Simulation summary

| compound | space group | method | result |
|---|---|---|---|
| Ti2Pd2In | P4/mbm | r²SCAN | volume of the unit cell 169.5 Å³; number of atoms in the cell 10 |
| La5Mo2O12 | P1 | r2SCAN+U | volume of the unit cell 295.1 Å³; number of formula units Z 1; volume per atom 15.53 Å³ |